When Al(110)/CuInSe$_2$(110) is calculated with r2SCAN+rVV10, the shortest distance across is 2.39 Å and the interface dipole is -0.608 eV. We ran r2SCAN on K$_2$BiF$_8$ [C2/m] and found that its mean Bader charge (K) is 0.92 e, its mean Bader charge (Bi) is 3.03 e and its mean Bader charge (F) is -0.61 e. We ran HSE06 + SOC on L12 Pt$_3$Pb and found that its undoped conductivity over relaxation time (300 K) is 33 ×10¹⁸ per Ω m s, its undoped conductivity over relaxation time (600 K) is 41 ×10¹⁸ per Ω m s and its undoped conductivity over relaxation time (900 K) is 52 ×10¹⁸ per Ω m s. When ScWFe4 [F-43m] is calculated with r2SCAN, the mean Bader charge (Sc) is 1.53 e, the mean Bader charge (W) is -0.15 e and the mean Bader charge (Fe) is -0.35 e.